Calculated properties

Calculations on Nb$_{5}$Ru$_{4}$B (niobium ruthenium boride) (P$\bar{1}$) with r²SCAN yield a cell volume of 1193 Å³ and a number of formula units Z of 8.
Calculations on InMnVF$_{6}$ (indium manganese vanadium fluoride) (P312) with r²SCAN yield a cell volume (Z = 1) of 148.4 Å³ and a volume per atom of 16.49 Å³.
Calculations on Li$_{4}$Sc$_{2}$O$_{5}$ (lithium scandium oxide) (Cmmm) with r²SCAN yield a cell volume of 224.8 Å³ and a number of atoms in the cell of 22.
Calculations on Zn$_{16}$Ge$_{8}$Si$_{7}$BN$_{32}$ (P1) with r²SCANh yield a cell volume (64 atoms) of 680.3 Å³.
With r²SCAN, we obtain for Ca6S5 (C2/m) a cell volume (Z = 2) of 549.4 Å³.
Calculations on LiAg$_{2}$Ge (lithium silver germanide) (Fm$\bar{3}$m) with PW91 yield a cell volume of 268.9 Å³, a number of formula units Z of 4 and a volume per atom of 16.80 Å³.
With GGA-PBEsol, we obtain for Sc$_{5}$BiSiSe$_{3}$S$_{2}$ (Cm) a cell volume (Z = 2) of 496.0 Å³.
With SevenNet-l3i5 (machine-learned potential), we obtain for Eu2STe (P4/mmm) a cell volume of 123.4 Å³ and a number of atoms in the cell of 4.
Calculations on Si$_{3}$C$_{2}$Ge (P3m1) with SCAN yield a cell volume (12 atoms) of 156.1 Å³ and a volume per atom of 13.01 Å³.
Calculations on TaAs (P63/mmc) with SevenNet-l3i5 (machine-learned potential) yield a cell volume of 70.23 Å³, a number of formula units Z of 2 and a volume per atom of 17.56 Å³.
Calculations on Ti3Sn7O20 (Cmmm) with r²SCAN yield a cell volume (Z = 2) of 696.0 Å³.
Calculations on VSiC2 (R3m) with PET-MAD-S 1.6 (machine-learned potential) yield a cell volume (hexagonal axes, Z = 3) of 130.6 Å³ and a volume per atom of 10.89 Å³.